Calculated properties

At the r2SCAN+U level, the rubidium niobium vanadium chloride Rb₂Nb₆VCl₁₈ (R3̄) shows a size of the Nb NMR quadrupolar coupling C_Q of 56.2 MHz, a highest NQR transition frequency for Nb of 9.37 MHz, a V_zz at the V nucleus of -0.16 ×10²¹ V/m², a V-site field-gradient asymmetry parameter of 0.00, a size of the V NMR quadrupolar coupling C_Q of 0.201 MHz and a highest NQR transition frequency for V of 0.043 MHz.
At the r2SCAN+rVV10 level, the magnesium indium sulfide Mg₂In₂S₅ (P3̄m1) shows a ΔE_hull of 41 meV per atom, a cohesion energy of 3.86 eV per atom and a D_calc of 3.64 g/cm³.
According to r²SCAN, PdPt₆Sn intermetallic (P4/mmm) has a N_4d(E_F) of Pd in states/(eV·Pd atom) of 0.90, a N_5d(E_F) of Pt in states/(eV·Pt atom) of 1.09, a N_5s(E_F) of Sn in states/(eV·Sn atom) of 0.12 and a N_5p(E_F) of Sn in states/(eV·Sn atom) of 0.11.
According to r²SCAN, AgZn₅Al₂ intermetallic (Pbam) has a C_abs/V of a small sphere in water (400–700 nm) of 8.7 μm²/μm³ and a C_abs/V of a small sphere in water (700–1350 nm) of 0.74 μm²/μm³.
According to r²SCAN, the cesium magnesium manganese antimonide CsMgMnSb₂ (P4₂/mmc) has a net spin moment of 0.80 μB per atom.
At the r²SCAN level, Y3Mg3IrCuGa (P-6) shows a N_4d(E_F) of Y in states/(eV·Y atom) of 1.23, a N_5d(E_F) of Ir in states/(eV·Ir atom) of 0.27, a N_3d(E_F) of Cu in states/(eV·Cu atom) of 0.078, a N_4s(E_F) of Ga in states/(eV·Ga atom) of 0.026 and a N_4p(E_F) of Ga in states/(eV·Ga atom) of 0.58.
According to r2SCAN+rVV10, Cs₂SnGeBr₆ (Fm3̄m) has an electron DOS mass m_de of 0.76 m_0, a conduction-band effective DOS at 300 K of 1.7e+19 cm⁻³, an E_CB2 − E_CB1 of 0.00 eV, a valence-band hole effective mass of 0.056 m_0, a hole density-of-states effective mass of 0.050 m_0 and a 300 K effective density of valence-band states N_V of 2.8e+17 cm⁻³.
At the r²SCAN level, Ti2VAu (P4/mmm) shows an out-of-plane (c-axis) ρλ product of 11.78 10⁻¹⁶ Ω m².
At the r²SCAN level, Rb3H6TeO6Cl3 (R-3c) shows a first-order pressure coefficient of the electronic gap of 55.8 meV/GPa, a theoretical ∂E_g/∂(ln V) of -0.96 eV and a B of 17.2 GPa.
According to r²SCAN, RhAu₂Zn₆ intermetallic (C2/m) has a C_abs/V of a small sphere in water (400–700 nm) of 14 μm²/μm³ and a C_abs/V of a small sphere in water (700–1350 nm) of 4.5 μm²/μm³.
According to r²SCAN, the silver nickel palladium oxide AgNiPdO₄ (Imma) has an average spin moment per Ni atom including induced moments of 1 μB.
According to HSE06, the calcium tungsten oxide CaW₂O₆ (Imma) (treated as non-magnetic) has a V/N of 12.9 A^3/atom.